Calculated properties

## ZrWC2 (space group R-3m)
DFT-PBEsol results
volume of the unit cell (hexagonal axes, Z = 3): 135.5 Å³

## sodium metaborate (space group P2_1/c)
DFT-PBEsol results
unit cell volume (Z = 4): 210.0 Å³

## Ga3Al2N2As3 (space group R3m)
HSE12s results
cell volume (hexagonal axes, Z = 3): 534.0 Å³
volume per atom: 17.80 Å³

## PtNiTe4 (space group P2/m)
vdW-DF-C09 results
conventional cell volume (6 atoms): 143.1 Å³